Calculated properties

crystal & space group & method & result \\
\hline
PbSe & Pm-3m & rev-vdW-DF2 & volume of the conventional unit cell 52.72 Å³; number of atoms in the cell 2; volume per atom 26.36 Å³ \\
MgIrNiGa & F$\bar{4}$3m, no. 216 & vdW-DF-C09 & conventional cell volume (Z = 4) 217.0 Å³ \\
VFe$_{2}$Rh$_{5}$ & Pbam, no. 55 & r2SCAN meta-GGA & unit-cell volume 217.6 Å³; number of formula units Z 2 \\
Lu2S3 & C2/c & r2SCAN meta-GGA & conventional cell volume 477.6 Å³; number of formula units Z 4 \\